Al2Nb3C (P4_132) was studied in r2SCAN, where its total magnetic moment equals 0.00 μB/formula unit.
Within r2SCAN, Ag2IrGa (P4mm) is found to have a total magnetic moment of 0.00 μB/formula unit.
NiMn2CoFe4 (R3m) was studied in LDA (remark: another spin order may be lower), where its total magnetic moment per formula unit equals 10.84 μB.
Within r²SCANh, Ca7GeTa12O38 (R3) is found to have a M_tot of 0.00 μB per formula unit.
Within rVV10, CuFePb (P4/nmm) (remark: another spin order may be lower) is found to have a total magnetic moment of 2.37 μB/formula unit.
VBiS2 (P6_3/mmc) was studied in r2SCAN, where its M_tot equals 0.00 μB per formula unit.
Within r2SCAN, CsSnCO3F (Cm) is found to have a net magnetic moment of 0.00 μB/formula unit.
Within PBE+U, Ni4GdB4 (P4_2/nmc) (remark: another spin order may be lower) is found to have a magnetic moment per formula unit of 7.2 μB.
Within r2SCAN, InFeMn2 (P4/mmm) (remark: doubtful: it relaxed to a cell whose proportions differ from the given one's by over 8%; another spin order may be lower) is found to have a total spin moment per formula unit of 10.24 μB.
FeLiBr2I2 (C2) was studied in rSCAN, where its magnetic moment equals 0.00 μB per formula unit.
Within r2SCAN, Am5LiSe8 (I-4) is found to have a net moment per formula unit of 30.00 μB.
VHfMg2 (P4/nmm) was studied in r2SCAN, where its magnetic moment equals 0.00 μB/formula unit.
Within r2SCAN, Ta2TiSb (P4_2/mmc) is found to have a total magnetic moment of 0.00 μB/formula unit.
Within r2SCAN, PbPt2Lu2 (P4/mbm) is found to have a net moment of 0.00 μB/formula unit.
Ni2GeO4 (Fd-3m) was studied in r²SCAN+U, where its magnetic moment per formula unit equals 0.00 μB.
Within PBEsol, Ga4Cr (Immm) (remark: not the ground state) is found to have a magnetic moment per formula unit of 1.84 μB.